First-principles data

With r²SCAN, we obtain for Hf2ZrC3 in P-3m1 a vibrational entropy S_vib at T = 50 K of 5.4 J/(mol K), a vibrational entropy S_vib at T = 100 K of 27.0 J/(mol K), a vibrational entropy S_vib at T = 200 K of 73.2 J/(mol K), a vibrational entropy S_vib at T = 298 K of 113.4 J/(mol K), a vibrational entropy S_vib at T = 600 K of 202.8 J/(mol K) and a vibrational entropy S_vib at T = 1000 K of 275.4 J/(mol K).
With r²SCAN, we obtain for Al1 La1 Pt1 in Pnma, no. 62 a vibrational entropy S_vib at T = 50 K of 18.3 J/(mol K), a vibrational entropy S_vib at T = 100 K of 48.0 J/(mol K), a vibrational entropy S_vib at T = 200 K of 90.3 J/(mol K), a vibrational entropy S_vib at T = 298 K of 118.2 J/(mol K), a vibrational entropy S_vib at T = 600 K of 169.2 J/(mol K) and a vibrational entropy S_vib at T = 1000 K of 207.0 J/(mol K).
Calculations on marcasite-type OsP2 in Pnnm with r²SCAN yield a vibrational entropy S_vib at T = 50 K of 2.4 J/(mol K), a vibrational entropy S_vib at T = 100 K of 12.6 J/(mol K), a vibrational entropy S_vib at T = 200 K of 38.4 J/(mol K), a vibrational entropy S_vib at T = 298 K of 61.2 J/(mol K), a vibrational entropy S_vib at T = 600 K of 108.0 J/(mol K) and a vibrational entropy S_vib at T = 1000 K of 145.2 J/(mol K). In experiments on OsP2 (Pnnm), the standard entropy is 84 J/(mol K) (298 K).
Calculations on Co1 Cs2 F6 K1 in Immm, no. 71 with r2SCAN+U yield a vibrational entropy S_vib at T = 50 K of 49 J/(mol K), a vibrational entropy S_vib at T = 100 K of 128 J/(mol K), a vibrational entropy S_vib at T = 200 K of 251 J/(mol K), a vibrational entropy S_vib at T = 298 K of 337 J/(mol K), a vibrational entropy S_vib at T = 600 K of 502 J/(mol K) and a vibrational entropy S_vib at T = 1000 K of 627 J/(mol K).
With r²SCAN, we obtain for Fe1 N1 O1 in I4/mmm, no. 139 a vibrational entropy S_vib at T = 50 K of 2.7 J/(mol K), a vibrational entropy S_vib at T = 100 K of 12.6 J/(mol K), a vibrational entropy S_vib at T = 200 K of 37.8 J/(mol K), a vibrational entropy S_vib at T = 298 K of 59.4 J/(mol K), a vibrational entropy S_vib at T = 600 K of 104.4 J/(mol K) and a vibrational entropy S_vib at T = 1000 K of 140.1 J/(mol K).
With r2SCAN+rVV10, we obtain for P1 Sb1 Sr2 Zn1 in P21/m, no. 11 a vibrational entropy S_vib at T = 50 K of 30.0 J/(mol K), a vibrational entropy S_vib at T = 100 K of 80.0 J/(mol K), a vibrational entropy S_vib at T = 200 K of 151.0 J/(mol K), a vibrational entropy S_vib at T = 298 K of 197.5 J/(mol K), a vibrational entropy S_vib at T = 600 K of 282.5 J/(mol K) and a vibrational entropy S_vib at T = 1000 K of 345.5 J/(mol K).
With r²SCAN, we obtain for B3 Ba4 N6 Na1 in Im-3m, no. 229 a vibrational entropy S_vib at T = 50 K of 46 J/(mol K), a vibrational entropy S_vib at T = 100 K of 130 J/(mol K), a vibrational entropy S_vib at T = 200 K of 269 J/(mol K), a vibrational entropy S_vib at T = 298 K of 368 J/(mol K), a vibrational entropy S_vib at T = 600 K of 570 J/(mol K) and a vibrational entropy S_vib at T = 1000 K of 735 J/(mol K).
Calculations on Au3 F8 in P21/c, no. 14 with r2SCAN+rVV10 yield a vibrational entropy S_vib at T = 50 K of 48 J/(mol K), a vibrational entropy S_vib at T = 100 K of 117 J/(mol K), a vibrational entropy S_vib at T = 200 K of 230 J/(mol K), a vibrational entropy S_vib at T = 298 K of 317 J/(mol K), a vibrational entropy S_vib at T = 600 K of 491 J/(mol K) and a vibrational entropy S_vib at T = 1000 K of 626 J/(mol K).
With r²SCAN, we obtain for molybdic anhydride (MoO3) in Pc, no. 7 a vibrational entropy S_vib at T = 50 K of 4.8 J/(mol K), a vibrational entropy S_vib at T = 100 K of 18.0 J/(mol K), a vibrational entropy S_vib at T = 200 K of 48.0 J/(mol K), a vibrational entropy S_vib at T = 298 K of 74.0 J/(mol K), a vibrational entropy S_vib at T = 600 K of 131.2 J/(mol K) and a vibrational entropy S_vib at T = 1000 K of 178.8 J/(mol K). In the lab, MoO3 (Pnma) shows a standard entropy of 18.68 cal/(mol K) (298 K).
Calculations on F6 Li1 Na1 Si1 in P312, no. 149 with r²SCAN yield a vibrational entropy S_vib at T = 50 K of 12.6 J/(mol K), a vibrational entropy S_vib at T = 100 K of 44.1 J/(mol K), a vibrational entropy S_vib at T = 200 K of 114.3 J/(mol K), a vibrational entropy S_vib at T = 298 K of 174.6 J/(mol K), a vibrational entropy S_vib at T = 600 K of 308.7 J/(mol K) and a vibrational entropy S_vib at T = 1000 K of 417.6 J/(mol K).
With r²SCAN, we obtain for Eu1 F1 Sb1 Zn1 in P4/nmm, no. 129 a vibrational entropy S_vib at T = 50 K of 24.8 J/(mol K), a vibrational entropy S_vib at T = 100 K of 64.4 J/(mol K), a vibrational entropy S_vib at T = 200 K of 121.6 J/(mol K), a vibrational entropy S_vib at T = 298 K of 159.2 J/(mol K), a vibrational entropy S_vib at T = 600 K of 227.2 J/(mol K) and a vibrational entropy S_vib at T = 1000 K of 278.0 J/(mol K).
With r²SCAN, we obtain for Ag1 Ge1 O6 Te1 in C2/c, no. 15 a vibrational entropy S_vib at T = 50 K of 10.8 J/(mol K), a vibrational entropy S_vib at T = 100 K of 40.5 J/(mol K), a vibrational entropy S_vib at T = 200 K of 104.4 J/(mol K), a vibrational entropy S_vib at T = 298 K of 162.0 J/(mol K), a vibrational entropy S_vib at T = 600 K of 292.5 J/(mol K) and a vibrational entropy S_vib at T = 1000 K of 401.4 J/(mol K).
With r²SCAN, we obtain for B6 Cd1 Hf1 O18 Sr6 in R-3, no. 148 a vibrational entropy S_vib at T = 50 K of 51 J/(mol K), a vibrational entropy S_vib at T = 100 K of 186 J/(mol K), a vibrational entropy S_vib at T = 200 K of 438 J/(mol K), a vibrational entropy S_vib at T = 298 K of 637 J/(mol K), a vibrational entropy S_vib at T = 600 K of 1072 J/(mol K) and a vibrational entropy S_vib at T = 1000 K of 1443 J/(mol K).
With r2SCAN+U, we obtain for Fe1 Mg14 O16 Zn1 in Pmmm, no. 47 a vibrational entropy S_vib at T = 50 K of 6 J/(mol K), a vibrational entropy S_vib at T = 100 K of 54 J/(mol K), a vibrational entropy S_vib at T = 200 K of 256 J/(mol K), a vibrational entropy S_vib at T = 298 K of 467 J/(mol K), a vibrational entropy S_vib at T = 600 K of 944 J/(mol K) and a vibrational entropy S_vib at T = 1000 K of 1331 J/(mol K).
With r²SCAN, we obtain for C2 Co1 N7 Sr6 in P21212, no. 18 a vibrational entropy S_vib at T = 50 K of 37 J/(mol K), a vibrational entropy S_vib at T = 100 K of 130 J/(mol K), a vibrational entropy S_vib at T = 200 K of 293 J/(mol K), a vibrational entropy S_vib at T = 298 K of 411 J/(mol K), a vibrational entropy S_vib at T = 600 K of 650 J/(mol K) and a vibrational entropy S_vib at T = 1000 K of 838 J/(mol K).
Calculations on O6 P1 Sr1 V1 in P21/c, no. 14 with r²SCAN yield a vibrational entropy S_vib at T = 50 K of 11.7 J/(mol K), a vibrational entropy S_vib at T = 100 K of 41.4 J/(mol K), a vibrational entropy S_vib at T = 200 K of 105.3 J/(mol K), a vibrational entropy S_vib at T = 298 K of 160.2 J/(mol K), a vibrational entropy S_vib at T = 600 K of 284.4 J/(mol K) and a vibrational entropy S_vib at T = 1000 K of 389.7 J/(mol K).
Calculations on BaSr3S4 in Cmmm with r2SCAN+rVV10 yield a vibrational entropy S_vib at T = 50 K of 28.8 J/(mol K), a vibrational entropy S_vib at T = 100 K of 96.8 J/(mol K), a vibrational entropy S_vib at T = 200 K of 206.4 J/(mol K), a vibrational entropy S_vib at T = 298 K of 280.0 J/(mol K), a vibrational entropy S_vib at T = 600 K of 416.0 J/(mol K) and a vibrational entropy S_vib at T = 1000 K of 516.8 J/(mol K).
With r²SCAN, we obtain for WRu3 in Pmmn a vibrational entropy S_vib at T = 50 K of 8.0 J/(mol K), a vibrational entropy S_vib at T = 100 K of 36.8 J/(mol K), a vibrational entropy S_vib at T = 200 K of 89.6 J/(mol K), a vibrational entropy S_vib at T = 298 K of 126.0 J/(mol K), a vibrational entropy S_vib at T = 600 K of 193.6 J/(mol K) and a vibrational entropy S_vib at T = 1000 K of 244.0 J/(mol K).
With r2SCAN+rVV10, we obtain for K3 Pa1 Pb2 S6 in C2/m, no. 12 a vibrational entropy S_vib at T = 50 K of 66 J/(mol K), a vibrational entropy S_vib at T = 100 K of 174 J/(mol K), a vibrational entropy S_vib at T = 200 K of 341 J/(mol K), a vibrational entropy S_vib at T = 298 K of 451 J/(mol K), a vibrational entropy S_vib at T = 600 K of 655 J/(mol K) and a vibrational entropy S_vib at T = 1000 K of 806 J/(mol K).
Calculations on Ge1 O4 Ti1 in P21/c, no. 14 with r²SCAN yield a vibrational entropy S_vib at T = 50 K of 3.6 J/(mol K), a vibrational entropy S_vib at T = 100 K of 16.8 J/(mol K), a vibrational entropy S_vib at T = 200 K of 55.2 J/(mol K), a vibrational entropy S_vib at T = 298 K of 92.4 J/(mol K), a vibrational entropy S_vib at T = 600 K of 178.8 J/(mol K) and a vibrational entropy S_vib at T = 1000 K of 250.8 J/(mol K).
With r²SCAN, we obtain for As4 Ca5 P4 in C2/m, no. 12 a vibrational entropy S_vib at T = 50 K of 34 J/(mol K), a vibrational entropy S_vib at T = 100 K of 122 J/(mol K), a vibrational entropy S_vib at T = 200 K of 282 J/(mol K), a vibrational entropy S_vib at T = 298 K of 395 J/(mol K), a vibrational entropy S_vib at T = 600 K of 611 J/(mol K) and a vibrational entropy S_vib at T = 1000 K of 775 J/(mol K).
With r2SCAN+rVV10, we obtain for CsKYb2P2 in P4mm a vibrational entropy S_vib at T = 50 K of 55.8 J/(mol K), a vibrational entropy S_vib at T = 100 K of 122.4 J/(mol K), a vibrational entropy S_vib at T = 200 K of 211.8 J/(mol K), a vibrational entropy S_vib at T = 298 K of 268.2 J/(mol K), a vibrational entropy S_vib at T = 600 K of 370.8 J/(mol K) and a vibrational entropy S_vib at T = 1000 K of 447.0 J/(mol K).
Calculations on Li2 O11 Ta4 in R-3c, no. 167 with r²SCAN yield a vibrational entropy S_vib at T = 50 K of 22 J/(mol K), a vibrational entropy S_vib at T = 100 K of 82 J/(mol K), a vibrational entropy S_vib at T = 200 K of 214 J/(mol K), a vibrational entropy S_vib at T = 298 K of 328 J/(mol K), a vibrational entropy S_vib at T = 600 K of 580 J/(mol K) and a vibrational entropy S_vib at T = 1000 K of 785 J/(mol K).
Calculations on dimagnesium nickel tetrahydride (Mg2NiH4) in C2/c, no. 15 with r²SCAN yield a vibrational entropy S_vib at T = 50 K of 4.9 J/(mol K), a vibrational entropy S_vib at T = 100 K of 23.1 J/(mol K), a vibrational entropy S_vib at T = 200 K of 63.7 J/(mol K), a vibrational entropy S_vib at T = 298 K of 98.7 J/(mol K), a vibrational entropy S_vib at T = 600 K of 181.3 J/(mol K) and a vibrational entropy S_vib at T = 1000 K of 256.2 J/(mol K).